r2SCAN with HSE06 band edges run on cubic ZnIn2S4 [Fd-3m], Sn on In's site (remark: further charges may be stable) finished: number of unpaired electrons per defect of charge +1 = 0.00, number of unpaired electrons per defect of charge 0 = 1
r2SCAN with HSE06 band edges run on wolframite-type scandium tantalate [P2/c], W replacing Ta finished: number of unpaired electrons per defect of charge +1 = 0.00, number of unpaired electrons per defect of charge 0 = 1, number of unpaired electrons per defect of charge -2 = 1, number of unpaired electrons per defect of charge -3 = 0.00
r2SCAN+rVV10 with HSE06 band edges run on MgBe2Te3 [Cc], Al on Mg's site finished: number of unpaired electrons per defect of charge +1 = 0.00, number of unpaired electrons per defect of charge 0 = 1, number of unpaired electrons per defect of charge -1 = 0.00
r2SCAN+rVV10 with HSE06 band edges run on rhombohedral antimony triiodide, Cr replacing Sb finished: number of unpaired electrons per defect of charge 0 = 3, number of unpaired electrons per defect of charge -1 = 4